Computed values

According to r²SCAN, La2BeSiN (P21/m) has an EFG V$_{zz}$ (Be) of -0.70 ×10²¹ V/m², an electric field gradient asymmetry η at the beryllium nucleus of 0.88, a Be quadrupolar coupling magnitude of 0.896 MHz, a position of the highest-frequency peak in the beryllium NQR spectrum of 0.502 MHz, an EFG V$_{zz}$ (Si) of -0.74 ×10²¹ V/m² and an electric field gradient asymmetry η at the silicon nucleus of 0.34.
According to r2SCAN+rVV10, rocksalt lead(II) selenide (Fm$\bar{3}$m, No. 225) has a NN Pb–Se separation of 3.07 Å.
At the r²SCAN level, CaRu$_{2}$GaP (I4mm, No. 107) shows a (ρλ)_max (worst transport axis) of 77.6 ×10⁻¹⁶ Ω m².
According to r²SCAN, Ag2Pd3Se6 (C2/m) has a Drude plasma frequency of 3.25 eV, a root-mean-square Fermi velocity of 4.23 ×10⁵ m/s, an electrical resistivity times electron MFP of 21.8 ×10⁻¹⁶ Ω m², a smallest intraband plasma frequency of 2.91 eV, a largest principal plasma frequency of 3.80 eV and a product of bulk resistivity and mean free path (ρ$_{0λ}$) along the optimal axis of 16.8 ×10⁻¹⁶ Ω m².
According to r²SCAN, Ca$_{2}$Pt$_{4}$ZnSb$_{3}$ (P$\bar{4}$m2, No. 115) has a density of states at the Fermi energy of 0.42 per eV per atom.
At the r²SCAN level, GaIrSe$_{3}$ (Pnma, No. 62) shows a NN Ga–Se separation of 2.41 Å and a NN Ir–Se separation of 2.50 Å.
According to HSE, cerium replacing zirconium in glassy ZrAlO (atomic ratio Zr:Al:O = 18.2:18.2:63.6) (remark: this method failed its lab check; a learned potential made the glass; the carrier often lies away from the defect) has a σ[ε(+1/0)] over sites, level referenced to the VBM of 0.24 eV.
At the r²SCAN level, Zr$_{5}$Ge$_{3}$N (P6$_{3}$/mcm, No. 193) shows an optical dielectric constant (real part, 633 nm) of 9.8 and an imaginary part of the dielectric function at 633 nm of 19.
At the r²SCAN level, Ti4Co5Ni (P4/mmm) shows a per-atom electron population of the occupied Ti(3d) states of 3.0, a band center ε_3d − E$_{F}$ of occupied Ti states of -2.33 eV, a per-atom electron population of the occupied Co(3d) states of 7.8, a band center ε_3d − E$_{F}$ of occupied Co states of -2.57 eV, a per-atom electron population of the occupied Ni(3d) states of 8.8 and a band center ε_3d − E$_{F}$ of occupied Ni states of -2.35 eV.
At the HSE level, SiSF$_{2}$ (Pnna, No. 52) shows a calculated minimum direct energy gap of 5.33 eV and a calculated band gap including spin-orbit coupling of 5.33 eV.
According to r²SCAN, Ag$_{3}$Te$_{2}$Se (Immm, No. 71) has an imaginary dielectric function ε$_{2}$ (interband only) at 0.5 eV of 74, an imaginary dielectric function ε$_{2}$ (interband only) at 0.75 eV of 34, an imaginary dielectric function ε$_{2}$ (interband only) at 1 eV of 13, an imaginary dielectric function ε$_{2}$ (interband only) at 1.25 eV of 5.1, an imaginary dielectric function ε$_{2}$ (interband only) at 1.5 eV of 2.2 and an imaginary dielectric function ε$_{2}$ (interband only) at 2 eV of 0.78.
At the r2SCAN+rVV10 with HSE06 band edges level, Cmcm TiSi2(010) on C2/m As2Te3(201) (remark: this method failed a lab check: a barrier's change between two metals on one substrate) shows a Schottky barrier to the conduction band of 0.38 eV and a Schottky barrier to the valence band of 0.28 eV.